Computed values

When IrRu2 (C2/m) is calculated with DFT-r2SCAN, the bare plasma frequency ωpl is 7.94 eV, the Fermi velocity vF (rms) is 6.64 ×10⁵ m/s, the ρλ is 5.39 ×10⁻¹⁶ Ω m², the lowest free-carrier plasma energy is 7.19 eV, the largest intraband plasma frequency is 8.37 eV and the best-axis ρλ is 4.56 ×10⁻¹⁶ Ω m².

We ran DFT-r2SCAN on Ir2Mg3P2 (Cmcm) and found that its bare plasma frequency ωpl is 2.37 eV, its Fermi velocity vF (rms) is 3.75 ×10⁵ m/s, its ρλ is 35.0 ×10⁻¹⁶ Ω m², its lowest free-carrier plasma energy is 1.68 eV, its largest intraband plasma frequency is 2.98 eV and its best-axis ρλ is 23.8 ×10⁻¹⁶ Ω m².

We ran DFT-r2SCAN on CoMnGe (P-62m) and found that its bare plasma frequency ωpl is 3.22 eV, its Fermi velocity vF (rms) is 3.36 ×10⁵ m/s, its ρλ is 19.3 ×10⁻¹⁶ Ω m², its lowest free-carrier plasma energy is 3.01 eV, its largest intraband plasma frequency is 3.59 eV and its best-axis ρλ is 16.9 ×10⁻¹⁶ Ω m².

We ran DFT-r2SCAN on Al6Au12La (R-3m) and found that its bare plasma frequency ωpl is 4.57 eV, its Fermi velocity vF (rms) is 8.01 ×10⁵ m/s, its ρλ is 20.2 ×10⁻¹⁶ Ω m², its lowest free-carrier plasma energy is 4.28 eV, its largest intraband plasma frequency is 5.10 eV and its best-axis ρλ is 16.4 ×10⁻¹⁶ Ω m².

When CsNiPaSe3 (P21/m) is calculated with r2SCAN+rVV10, the bare plasma frequency ωpl is 0.51 eV, the Fermi velocity vF (rms) is 0.97 ×10⁵ m/s, the ρλ is 251 ×10⁻¹⁶ Ω m², the lowest free-carrier plasma energy is 0.15 eV, the largest intraband plasma frequency is 0.83 eV and the best-axis ρλ is 106 ×10⁻¹⁶ Ω m².

We ran DFT-r2SCAN on CuPdYSi2 (I-4m2) and found that its bare plasma frequency ωpl is 5.57 eV, its Fermi velocity vF (rms) is 7.81 ×10⁵ m/s, its ρλ is 12.7 ×10⁻¹⁶ Ω m², its lowest free-carrier plasma energy is 5.05 eV, its largest intraband plasma frequency is 6.48 eV and its best-axis ρλ is 9.31 ×10⁻¹⁶ Ω m².

When Ti6WGa5 (C2/m) is calculated with DFT-r2SCAN, the bare plasma frequency ωpl is 2.50 eV, the Fermi velocity vF (rms) is 2.24 ×10⁵ m/s, the ρλ is 18.6 ×10⁻¹⁶ Ω m², the lowest free-carrier plasma energy is 2.24 eV, the largest intraband plasma frequency is 2.67 eV and the best-axis ρλ is 16.5 ×10⁻¹⁶ Ω m².

When Zn2Li3 (R-3m) is calculated with DFT-r2SCAN, the bare plasma frequency ωpl is 6.39 eV, the Fermi velocity vF (rms) is 8.37 ×10⁵ m/s, the ρλ is 11.0 ×10⁻¹⁶ Ω m², the lowest free-carrier plasma energy is 4.54 eV, the largest intraband plasma frequency is 7.14 eV and the best-axis ρλ is 9.32 ×10⁻¹⁶ Ω m².

When BaCaIrGa (R3m) is calculated with r2SCAN+rVV10, the bare plasma frequency ωpl is 2.26 eV, the Fermi velocity vF (rms) is 3.21 ×10⁵ m/s, the ρλ is 34.3 ×10⁻¹⁶ Ω m², the lowest free-carrier plasma energy is 2.21 eV, the largest intraband plasma frequency is 2.28 eV and the best-axis ρλ is 33.4 ×10⁻¹⁶ Ω m².

We ran DFT-r2SCAN on Mg3LaSi2 (C2/m) and found that its bare plasma frequency ωpl is 2.09 eV, its Fermi velocity vF (rms) is 3.80 ×10⁵ m/s, its ρλ is 45.5 ×10⁻¹⁶ Ω m², its lowest free-carrier plasma energy is 1.34 eV, its largest intraband plasma frequency is 2.43 eV and its best-axis ρλ is 35.2 ×10⁻¹⁶ Ω m².

When IrNi2Co7 (C2/m) is calculated with DFT-r2SCAN, the bare plasma frequency ωpl is 5.46 eV, the Fermi velocity vF (rms) is 3.63 ×10⁵ m/s, the ρλ is 7.87 ×10⁻¹⁶ Ω m², the lowest free-carrier plasma energy is 5.07 eV, the largest intraband plasma frequency is 6.15 eV and the best-axis ρλ is 5.70 ×10⁻¹⁶ Ω m².

We ran DFT-r2SCAN on Sn4AlAu5 (P-1) and found that its bare plasma frequency ωpl is 6.76 eV, its Fermi velocity vF (rms) is 10.2 ×10⁵ m/s, its ρλ is 11.7 ×10⁻¹⁶ Ω m², its lowest free-carrier plasma energy is 6.44 eV, its largest intraband plasma frequency is 7.05 eV and its best-axis ρλ is 10.8 ×10⁻¹⁶ Ω m².

When Co7Fe (Fmmm) is calculated with DFT-r2SCAN, the bare plasma frequency ωpl is 6.81 eV, the Fermi velocity vF (rms) is 5.74 ×10⁵ m/s, the ρλ is 7.86 ×10⁻¹⁶ Ω m², the lowest free-carrier plasma energy is 6.64 eV, the largest intraband plasma frequency is 7.04 eV and the best-axis ρλ is 7.06 ×10⁻¹⁶ Ω m².

We ran DFT-r2SCAN on PtIr2Nb3 (P4/mmm) and found that its bare plasma frequency ωpl is 6.77 eV, its Fermi velocity vF (rms) is 5.92 ×10⁵ m/s, its ρλ is 6.80 ×10⁻¹⁶ Ω m², its lowest free-carrier plasma energy is 6.01 eV, its largest intraband plasma frequency is 7.12 eV and its best-axis ρλ is 6.10 ×10⁻¹⁶ Ω m².

We ran DFT-r2SCAN on In3Ir2TiHf2 (Amm2) and found that its bare plasma frequency ωpl is 2.38 eV, its Fermi velocity vF (rms) is 3.81 ×10⁵ m/s, its ρλ is 36.3 ×10⁻¹⁶ Ω m², its lowest free-carrier plasma energy is 1.64 eV, its largest intraband plasma frequency is 3.27 eV and its best-axis ρλ is 20.8 ×10⁻¹⁶ Ω m².

We ran DFT-r2SCAN on Rh5CoW2 (Amm2) and found that its bare plasma frequency ωpl is 3.62 eV, its Fermi velocity vF (rms) is 3.84 ×10⁵ m/s, its ρλ is 16.5 ×10⁻¹⁶ Ω m², its lowest free-carrier plasma energy is 3.05 eV, its largest intraband plasma frequency is 4.00 eV and its best-axis ρλ is 13.9 ×10⁻¹⁶ Ω m².

We ran DFT-r2SCAN on CaMgCu (P21/c) and found that its bare plasma frequency ωpl is 3.98 eV, its Fermi velocity vF (rms) is 5.24 ×10⁵ m/s, its ρλ is 17.6 ×10⁻¹⁶ Ω m², its lowest free-carrier plasma energy is 3.58 eV, its largest intraband plasma frequency is 4.56 eV and its best-axis ρλ is 14.3 ×10⁻¹⁶ Ω m².

We ran DFT-r2SCAN on InNi4CuSe8 (F-43m) and found that its bare plasma frequency ωpl is 2.52 eV, its Fermi velocity vF (rms) is 3.70 ×10⁵ m/s, its ρλ is 29.9 ×10⁻¹⁶ Ω m² and its spin polarisation of the current is 100 %.

When ScTa5C6 (C2/m) is calculated with DFT-r2SCAN, the bare plasma frequency ωpl is 5.67 eV, the Fermi velocity vF (rms) is 7.45 ×10⁵ m/s, the ρλ is 12.0 ×10⁻¹⁶ Ω m², the lowest free-carrier plasma energy is 5.19 eV, the largest intraband plasma frequency is 6.27 eV and the best-axis ρλ is 10.0 ×10⁻¹⁶ Ω m².

When Mg3Y (Pm-3m) is calculated with DFT-r2SCAN, the bare plasma frequency ωpl is 3.44 eV, the Fermi velocity vF (rms) is 3.30 ×10⁵ m/s and the ρλ is 16.5 ×10⁻¹⁶ Ω m².

When RhMn2S6 (C2/m) is calculated with r2SCAN+rVV10, the bare plasma frequency ωpl is 1.72 eV, the Fermi velocity vF (rms) is 2.29 ×10⁵ m/s, the ρλ is 41.7 ×10⁻¹⁶ Ω m², the lowest free-carrier plasma energy is 1.00 eV, the largest intraband plasma frequency is 2.41 eV and the best-axis ρλ is 22.8 ×10⁻¹⁶ Ω m².

We ran DFT-r2SCAN on V8NbZr3 (R3m) and found that its bare plasma frequency ωpl is 2.63 eV, its Fermi velocity vF (rms) is 1.67 ×10⁵ m/s, its ρλ is 13.4 ×10⁻¹⁶ Ω m², its lowest free-carrier plasma energy is 2.17 eV, its largest intraband plasma frequency is 2.84 eV and its best-axis ρλ is 11.9 ×10⁻¹⁶ Ω m².

We ran DFT-r2SCAN on Ga3Ni12V (P4/mmm) and found that its bare plasma frequency ωpl is 2.20 eV, its Fermi velocity vF (rms) is 1.97 ×10⁵ m/s, its ρλ is 23.8 ×10⁻¹⁶ Ω m², its lowest free-carrier plasma energy is 1.71 eV, its largest intraband plasma frequency is 2.41 eV and its best-axis ρλ is 20.1 ×10⁻¹⁶ Ω m².

When HfGe2 (P6222) is calculated with DFT-r2SCAN, the bare plasma frequency ωpl is 5.28 eV, the Fermi velocity vF (rms) is 7.53 ×10⁵ m/s, the ρλ is 13.7 ×10⁻¹⁶ Ω m², the lowest free-carrier plasma energy is 4.99 eV, the largest intraband plasma frequency is 5.42 eV and the best-axis ρλ is 12.8 ×10⁻¹⁶ Ω m².